| Compound | Space group | Method | Result |
|---|---|---|---|
| AgBa2Ga4Pt3 | P-4m2, #115 | r2SCAN | N(E_F) with SOC 0.56 per eV per atom |
| BiLiOSe | P4/nmm, #129 | r2SCAN | softest optical mode frequency at q = 0 (negative if unstable) 27.12 cm⁻¹; mean electronic dielectric constant ε_∞ 7.790; direction-averaged n(0) 2.791 |
| Rh6SbSn | Fm-3m, #225 | r2SCAN | modulus of rigidity (G) 98.3 GPa; Young's modulus (Y) 257 GPa; ν 0.31; mass per unit volume 11.8 g cm⁻³; bulk modulus of elasticity 224 GPa; universal elastic anisotropy (A_U) 0.39 |
| Ca3SiSe5 | C2 | r2SCAN | mass per unit volume 3.58 g cm⁻³; decomposition energy (negative if stable) 95 meV/atom; cohesive energy 4.25 eV/atom |